Compound, Space group, Case, Functional, Result
Y4O5Cl2, "R-3m, rhombohedral", -, "PET-MAD, harmonic, on a structure that the potential relaxed and DFT didn't", ratio of the lowest phonon gap's upper edge to its lower (1 if there is no gap) by a learned potential 1.02; zero-point energy by a learned potential 52.7 meV per atom; vibrational entropy at 298 K by a learned potential 260 J/(mol K)
Ti3N2H, R3m, -, "a learned potential, harmonic, on a structure that the potential relaxed and DFT didn't", ratio of the lowest phonon gap's upper edge to its lower (1 if there is no gap) by a learned potential 1.46; zero-point energy by a learned potential 103.3 meV per atom; vibrational entropy at 298 K by a learned potential 76.8 J/(mol K)
Ag3SO4, Fm-3m, -, "PET-MAD, harmonic (on a structure that the potential relaxed and DFT didn't)", ratio of the lowest phonon gap's upper edge to its lower (1 if there is no gap) by a learned potential 1.98; zero-point energy by a learned potential 65.3 meV per atom; vibrational entropy at 298 K by a learned potential 221.6 J/(mol K); harmonic heat capacity at 298 K by a learned potential 152.0 J/(mol K)
YHgBi, "P4/nmm, tetragonal", -, "a learned potential, harmonic, on a structure that the potential relaxed and DFT didn't", ratio of the lowest phonon gap's upper edge to its lower (1 if there is no gap) by a learned potential 1; zero-point energy by a learned potential 15.1 meV per atom; vibrational entropy at 298 K by a learned potential 157.5 J/(mol K)
Zr3AuH2, "P42/mmc, tetragonal", element: H, "PET-MAD, harmonic (on a structure that the potential relaxed and DFT didn't)", ratio of the lowest phonon gap's upper edge to its lower (1 if there is no gap) by a learned potential 3.21; zero-point energy by a learned potential 85.7 meV per atom; vibrational entropy at 298 K by a learned potential 176.4 J/(mol K); harmonic heat capacity at 298 K by a learned potential 103.2 J/(mol K); mean frequency of H's vibrations by a learned potential 1153 cm⁻¹; root-mean-square displacement of H along one axis at 298 K by a learned potential 0.154 Å
YAg2Zn3, "P6/mmm, hexagonal", element: Y, "PET-MAD, harmonic, on a structure that the potential relaxed and DFT didn't", ratio of the lowest phonon gap's upper edge to its lower (1 if there is no gap) by a learned potential 1; zero-point energy by a learned potential 22.4 meV per atom; vibrational entropy at 298 K by a learned potential 248.4 J/(mol K); mean frequency of Y's vibrations by a learned potential 114 cm⁻¹; mean force constant of Y by a learned potential 78 N/m; root-mean-square displacement of Y along one axis at 0 K by a learned potential 0.045 Å
NaUVO6, "Cmcm, orthorhombic", -, "PET-OMat, harmonic, on a structure that the potential relaxed and DFT didn't", ratio of the lowest phonon gap's upper edge to its lower (1 if there is no gap) by a learned potential 1.08; zero-point energy by a learned potential 62.5 meV per atom; vibrational entropy at 298 K by a learned potential 208.8 J/(mol K)
Ni2TiS3, P-3m1, -, "PET-OMat, harmonic (on a structure that the potential relaxed and DFT didn't)", ratio of the lowest phonon gap's upper edge to its lower (1 if there is no gap) by a learned potential 1.31; zero-point energy by a learned potential 41.1 meV per atom; vibrational entropy at 298 K by a learned potential 164.4 J/(mol K); harmonic heat capacity at 298 K by a learned potential 134.4 J/(mol K)
Te3O5F2, "P21, monoclinic", -, "a learned potential, harmonic, on a structure that the potential relaxed and DFT didn't", ratio of the lowest phonon gap's upper edge to its lower (1 if there is no gap) by a learned potential 1.24; zero-point energy by a learned potential 60.0 meV per atom; vibrational entropy at 298 K by a learned potential 242 J/(mol K)
BaHgO2, P63/mmc, -, "PET-MAD, harmonic (on a structure that the potential relaxed and DFT didn't)", ratio of the lowest phonon gap's upper edge to its lower (1 if there is no gap) by a learned potential 1.08; zero-point energy by a learned potential 43.5 meV per atom; vibrational entropy at 298 K by a learned potential 133.6 J/(mol K); harmonic heat capacity at 298 K by a learned potential 86.4 J/(mol K)
RbBaAs, "P63/mmc, hexagonal", element: Ba, "PET-OMAD, harmonic (on a structure that the potential relaxed and DFT didn't)", ratio of the lowest phonon gap's upper edge to its lower (1 if there is no gap) by a learned potential 1; zero-point energy by a learned potential 14.8 meV per atom; vibrational entropy at 298 K by a learned potential 153.6 J/(mol K); harmonic heat capacity at 298 K by a learned potential 73.8 J/(mol K); mean frequency of Ba's vibrations by a learned potential 81 cm⁻¹; root-mean-square displacement of Ba along one axis at 298 K by a learned potential 0.133 Å
CaCd2Al2, "I4/mmm, tetragonal", element: Ca, "PET-MAD, harmonic (on a structure that the potential relaxed and DFT didn't)", ratio of the lowest phonon gap's upper edge to its lower (1 if there is no gap) by a learned potential 1.41; zero-point energy by a learned potential 28.7 meV per atom; vibrational entropy at 298 K by a learned potential 185.0 J/(mol K); harmonic heat capacity at 298 K by a learned potential 117.5 J/(mol K); mean frequency of Ca's vibrations by a learned potential 130 cm⁻¹; root-mean-square displacement of Ca along one axis at 298 K by a learned potential 0.120 Å
Li2HfWO6, "R3, rhombohedral", -, "a learned potential, harmonic, on a structure that the potential relaxed and DFT didn't", ratio of the lowest phonon gap's upper edge to its lower (1 if there is no gap) by a learned potential 1.06; zero-point energy by a learned potential 70.2 meV per atom; vibrational entropy at 298 K by a learned potential 182 J/(mol K)
NiH, "P42/mmc, tetragonal", element: H, "PET-OMat, harmonic (on a structure that the potential relaxed and DFT didn't)", ratio of the lowest phonon gap's upper edge to its lower (1 if there is no gap) by a learned potential 3.1; zero-point energy by a learned potential 124.4 meV per atom; vibrational entropy at 298 K by a learned potential 37.0 J/(mol K); harmonic heat capacity at 298 K by a learned potential 26.6 J/(mol K); mean frequency of H's vibrations by a learned potential 1178 cm⁻¹; root-mean-square displacement of H along one axis at 298 K by a learned potential 0.154 Å
TlAgTiTe3, "P21/m, monoclinic", -, "a learned potential, harmonic, on a structure that the potential relaxed and DFT didn't", ratio of the lowest phonon gap's upper edge to its lower (1 if there is no gap) by a learned potential 1.03; zero-point energy by a learned potential 19.6 meV per atom; vibrational entropy at 298 K by a learned potential 280.2 J/(mol K)
W4SnB2, "I4/mcm, tetragonal", element: Sn, "PET-MAD, harmonic, on a structure that the potential relaxed and DFT didn't", ratio of the lowest phonon gap's upper edge to its lower (1 if there is no gap) by a learned potential 1.08; zero-point energy by a learned potential 48.5 meV per atom; vibrational entropy at 298 K by a learned potential 195.3 J/(mol K); mean frequency of Sn's vibrations by a learned potential 204 cm⁻¹; mean force constant of Sn by a learned potential 330 N/m; root-mean-square displacement of Sn along one axis at 0 K by a learned potential 0.0302 Å